First-principles data

Hf2InC MAX phase was studied in MS0, where its average volume per atom equals 17 A^3/atom.

Within HSE, SrAl2Sb2O7 (R32) is found to have a calculated band gap of 4.4 eV.

Within HSE, a PdSe2O5(100) slab (C2/c, monoclinic) (Se termination above 2 O, from the bulk band edges) is found to have a conduction band minimum below the vacuum level of 3.6 eV.

Within HSE, MnFeAl intermetallic (P4/nmm, tetragonal) is found to have an average DOS within approximately ±0.2 eV of the Fermi level of 0.289 states/eV per atom, a spin polarisation in the vicinity of the Fermi level of -4.71 % and a maximum local spin moment of 3.410 μB.

TlGeF5 (C2/c, monoclinic) was studied in r²SCAN, where its electron effective mass equals 0.64 m₀.

PtCu5Zn6 intermetallic (Cmmm, orthorhombic) was studied in r²SCAN, where its platinum 5d occupation number per atom equals 9.4, its band center ε_5d − E_F of occupied Pt states equals -3.64 eV, its copper 3d occupation number per atom equals 9.8, its band center ε_3d − E_F of occupied Cu states equals -3.35 eV, its zinc 3d occupation number per atom equals 10 and its band center ε_3d − E_F of occupied Zn states equals -7.72 eV.

A (10-11) slab of Ca2Pd3Ge (calcium palladium germanide) (R-3m, rhombohedral) (Ca termination above Pd2Ge) was studied in r²SCAN, where its workfunction equals 1.9 eV.

Within r²SCAN, Gd2SnS5 (gadolinium tin sulfide) (Pbam, orthorhombic) is found to have an electron effective mass of 0.25 m₀.

NaBi3S5 (sodium bismuth sulfide) (C2/m, monoclinic) was studied in r²SCAN, where its electronic part of the relative permittivity (ε_el) equals 10.62.

Ag3NiNbO5 (silver nickel niobium oxide) (P-1, triclinic) was studied in r2SCAN+U, where its E_f equals -1.4 eV/atom.

AgHf4N3 (R-3m) was studied in r²SCAN, where its plasma energy equals 2.70 eV, its Fermi velocity v_F (rms) equals 4.28 ×10⁵ m/s, its interconnect figure of merit ρλ equals 32.8 ×10⁻¹⁶ Ω m², its ħω_p,min equals 2.16 eV, its maximum plasma frequency equals 2.94 eV and its ρλ product along the best axis equals 27.9 ×10⁻¹⁶ Ω m².

A missing selenium atom in ZnBe3Se4 (zinc beryllium selenide) (P-43m, cubic) (at the chemical potential limit most favorable to the defect) was studied in r2SCAN with HSE06 band edges (remark: further charges may be stable), where its E_form at the VBM (q = +2) equals -0.32 eV, its E_form at the VBM (q = +1) equals 1.27 eV, its E_form at the VBM (q = 0) equals 2.55 eV, its E_form at the VBM (q = -1) equals 5.37 eV, its E_form at the VBM (q = -2) equals 8.56 eV and its E_form at the VBM (q = -3) equals 12.39 eV.

YAuS2 (yttrium gold sulfide) (P63/mmc, hexagonal) was studied in Boltzmann equation in r2SCAN, where its off-diagonal share of the lattice thermal conductivity at 300 K from r2SCAN Boltzmann transport equals 2.39 %, its anisotropy factor κ_lat(max)/κ_lat(min) at T = 300 K from the BTE with the r2SCAN meta-GGA equals 1.23, its lattice thermal conductivity along the least conductive direction at 300 K (BTE, r2SCAN) equals 3.95 W/m-K, its average frequency-normalised phonon linewidth at 300 K (Boltzmann transport, r2SCAN) equals 2.43 % and its average κ_L (r2SCAN, 300 K) equals 4.3 W/m-K.

Ca2Zn5Ge3 (calcium zinc germanide) (P-4m2, tetragonal) was studied in r²SCAN, where its imaginary part of the dielectric constant due to interband transitions at 0.5 eV equals 66, its imaginary part of the dielectric constant due to interband transitions at 0.75 eV equals 32, its imaginary part of the dielectric constant due to interband transitions at 1 eV equals 22, its imaginary part of the dielectric constant due to interband transitions at 1.25 eV equals 29, its imaginary part of the dielectric constant due to interband transitions at 1.5 eV equals 32 and its imaginary part of the dielectric constant due to interband transitions at 2 eV equals 27.

Within r2SCAN + spin-orbit coupling, LiErGe (lithium erbium germanide) (P-62m, hexagonal) (remark: The undoped crystal's own electrons and holes change the coefficient by 10 μV/K or more up to 10²⁰ per cm³ at 300 K, up to 10²⁰ at 600 K and up to 10²¹ at 900 K, and the second set's often at heavier doping and lower temperature too. Those values, of which some even have their sign reversed, hang on the overlap, and on giving electrons and holes the same relaxation time. r2SCAN can close a real gap. In the DFT code and without spin-orbit coupling, HSE06 gives these bands no gap) is found to have an intrinsic carrier concentration n_i at T = 300 K of 5.2e+19 cm^-3, an intrinsic carrier concentration n_i at T = 600 K of 9e+19 cm^-3 and an intrinsic carrier concentration n_i at T = 900 K of 1.5e+20 cm^-3.

Within r²SCAN, LiInSe2 (I-42d) (on the lattice of LiGaSe2) is found to have a lowest q = 0 optical phonon frequency ν_opt (minus sign if imaginary) of 56.67 cm-1, a mean electronic dielectric constant ε_∞ of 5.514, a direction-averaged n(0) of 2.348 and an extraordinary minus ordinary refractive index of 0.013. Experiment gives LiInSe2 (Pna21) a refractive index of 2.3486 (single crystal, at 1000 nm, greatest principal value, as-grown crystal, n_Z).